Calculated properties

We ran r2SCAN+SOC on electrons in NaAuO2 in Cmcm and found that its maximum S²σ/τ at 300 K is 11 ×10¹⁰ W/(m K² s), its maximum S²σ/τ at 600 K is 31 ×10¹⁰ W/(m K² s) and its maximum S²σ/τ at 900 K is 55 ×10¹⁰ W/(m K² s).
We ran r²SCAN on orthorhombic La2Cu2Si3 in Cmcm, no. 63 and found that its nearest-neighbour Si–Si distance is 2.38 Å, its nearest-neighbour Cu–Si distance is 2.43 Å and its nearest-neighbour La–Si distance is 3.06 Å.
We ran r²SCAN on orthorhombic Li5ScPd6 in Cmmm, no. 65 and found that its L* (CIELAB colour) is 83, its CIELAB red-green coordinate a* is -4, its CIELAB b* is 4 and its CIELAB chroma C* is 6.
We ran r²SCAN on orthorhombic BaPdPt in Imma, no. 74 (remark: metallic, and in good metals electrons carry most of the heat) and found that its bulk/shear modulus ratio is 2.89, its longitudinal wave velocity is 3.55 km/s, its shear wave velocity is 1.73 km/s, its mean sound velocity vm is 1.94 km/s, its T_Debye is 208 K and its κL,min is 0.51 W/(m K).
When tetragonal Y5AlSi2 in I4/mcm, no. 140 is calculated with r²SCAN, the shear modulus is 40.0 GPa, the tensile modulus is 97.8 GPa, the Poisson's ratio is 0.22, the volumetric mass density is 4.29 g/cm^3, the K is 58.7 GPa and the universal anisotropy index A^U is 0.58.
We ran r²SCAN on tetragonal Pt5SiBi in P4/mmm, no. 123 and found that its L* (CIELAB colour) is 83, its CIELAB red-green coordinate a* is -3, its CIELAB b* is 0.00 and its CIELAB chroma C* is 3.
When tetragonal Ta4NiSi in I422, no. 97 is calculated with r²SCAN (remark: metallic, and in good metals electrons carry most of the heat), the bulk/shear modulus ratio is 1.75, the longitudinal wave velocity is 5.36 km/s, the shear wave velocity is 3.05 km/s, the mean sound velocity vm is 3.40 km/s, the T_Debye is 403 K and the κL,min is 1.0 W/(m K).
We ran vdW-DF-cx on trigonal Sb2Ga2SSe5 in P-3m1, no. 164 (+1% axial strain along [11-20] at fixed cross-section) and found that its computed bandgap energy is 0.00 eV.
We ran r2SCAN+rVV10 on GeSb2Se4 in R3m and found that its B0 is 37 GPa.
When orthorhombic LaInTe2 in Amm2, no. 38 is calculated with DFT-LDA, the lowest zone-center optical phonon frequency (negative if imaginary) is 22.01 cm-1.
We ran r2SCAN+rVV10 on monoclinic K2NbI4Br2 in C2/m, no. 12 and found that its energy above hull (E_hull) is 3 meV/atom, its atomization energy per atom is 3.15 eV per atom, its volumetric mass density is 4.26 g/cm^3 and its E_form (SOC) is -1.203 eV per atom.
We ran GGA-PBEsol on orthorhombic Na3BrI2 in Imm2, no. 44 and found that its Debye temperature from elastic constants is 68.91 K.
We ran r²SCAN on LaV2Al20 in Fd-3m (remark: metallic, and in good metals electrons carry most of the heat) and found that its bulk/shear modulus ratio is 1.46, its longitudinal wave velocity is 7.42 km/s, its shear wave velocity is 4.44 km/s, its mean sound velocity vm is 4.92 km/s, its T_Debye is 575 K and its κL,min is 1.4 W/(m K). In experiments on it, the Debye temperature is 510 K (calorimetric, approximate value, specific heat).
When rhombohedral MnPt3Te8 in R-3m, no. 166 is calculated with r2SCAN+rVV10, the DOS at the Fermi level (SOC included) is 0.32 per eV per atom.
When orthorhombic Tl2In2SbTe3 in Imm2, no. 44 is calculated with PET-OMat-S (machine-learned potential), the V/N is 31.8 A^3/atom.
When tetragonal Mg14AgAl in P4/mmm, no. 123 is calculated with r²SCAN, the V/N is 21.4 A^3/atom.
When trigonal YSc2S3 in P-3m1, no. 164 is calculated with r2SCAN with the coupling to phonons, the linear specific heat coefficient at the r2SCAN level is 12.55 mJ/(mol K²).
When orthorhombic GeICl in Pnma, no. 62 is calculated with r2SCAN+rVV10, the energy above hull (E_hull) is 17 meV/atom, the atomization energy per atom is 2.89 eV per atom, the volumetric mass density is 4.31 g/cm^3 and the E_form (SOC) is -0.611 eV per atom.
We ran r²SCAN on orthorhombic WVC2 in Pmm2, no. 25 and found that its DOS within ~0.2 eV of EF is 0.725 states/eV per atom and its average vF is 3.010 10⁵ m/s.
We ran HSEsol on tetragonal VCo3Ga2 in P4/mmm, no. 123 and found that its DOS within ~0.2 eV of EF is 0.358 states/eV per atom, its Voigt–Reuss–Hill shear modulus is 92.89 GPa, its E_Hill is 246.8 GPa, its elastic stiffness constant C11 is 310.2 GPa, its elastic stiffness constant C12 is 223.7 GPa and its elastic stiffness constant C13 is 181.7 GPa.
When Y3Sc3CoIn2 in P-62m is calculated with r²SCAN (remark: metallic, and in good metals electrons carry most of the heat), the bulk/shear modulus ratio is 2.05, the longitudinal wave velocity is 4.53 km/s, the shear wave velocity is 2.46 km/s, the mean sound velocity vm is 2.75 km/s, the T_Debye is 280 K and the κL,min is 0.62 W/(m K).
We ran r²SCAN on tetragonal HfRhPdZn in I-4m2, no. 119 and found that its shear modulus is 69.6 GPa, its tensile modulus is 185 GPa, its Poisson's ratio is 0.33, its volumetric mass density is 12.2 g/cm^3, its K is 183 GPa and its universal anisotropy index A^U is 0.99.
When hexagonal BaCu2Au3 in P6/mmm, no. 191 is calculated with r²SCAN, the R(450 nm) is 43 %, the R(550 nm) is 53 %, the R(633 nm) is 64 % and the R(650 nm) is 67 %.
When orthorhombic BaCa2PdO5 in Immm, no. 71 is calculated with r²SCAN (remark: has imaginary modes), the minimum phonon frequency (negative if imaginary) is -317 cm-1.
We ran r²SCAN on monoclinic CuAlTeS in Cc, no. 9 (remark: signs depend on the cell's orientation) and found that its electronic term of the EO tensor element r53 is 1.04 pm/V, its electronic term of the EO tensor element r42 is -0.55 pm/V, its electronic term of the EO tensor element r31 is 1.04 pm/V and its electronic term of the EO tensor element r23 is -0.54 pm/V.
When Zr4AuC3 in P63/mmc is calculated with r²SCAN, the R(450 nm) is 42 %, the R(550 nm) is 43 %, the R(633 nm) is 51 % and the R(650 nm) is 51 %.
When a (1 0 1) slab of tetragonal yttrium chromate(V) in I4_1/amd, no. 141 (O-terminated, with CrO and 2 O beneath) is calculated with r²SCAN, the surface formation energy is 0.89 J/m².
We ran r2SCAN+rVV10 with HSE06 band edges on a cadmium vacancy (VCd) in monoclinic Mg2CdTe3 in Cc, no. 9 (in the growth regime where the defect forms most readily) and found that its energy of defect formation with the Fermi level at the gap centre is 1.46 eV.
We ran r2SCAN+D3(BJ) on monoclinic C8H4N2Se2 in P2_1/c, no. 14 (at 0.5 GPa) (remark: without LO-TO splitting) and found that its highest optical phonon frequency at Γ is 3218 cm-1.
We ran PBEsol+SOC on L12 LaSn3 in Pm-3m and found that its DOS within ~0.2 eV of EF is 0.654 states/eV per atom.
When rhombohedral Sr4Zn2Ga in R-3m, no. 166 is calculated with r²SCAN, the shear modulus is 14.7 GPa, the tensile modulus is 36.1 GPa, the Poisson's ratio is 0.23, the volumetric mass density is 3.88 g/cm^3, the K is 22.2 GPa and the universal anisotropy index A^U is 0.05.
When a neutral lead vacancy (VPb) in tetragonal CaPb4S5 in I4/m, no. 87 (30-atom supercell, referenced to the pure elements) is calculated with GGA-PBEsol, the E_f is 2.52 eV.